Simulation summary

- triclinic As4O2SeS3 (P1): HISS (remark: doubtful: it includes the strain energy of another functional's geometry) ΔH_mix relative to As2OS2 (P1) and As2OSe2 (P1) 5.999 meV atom⁻¹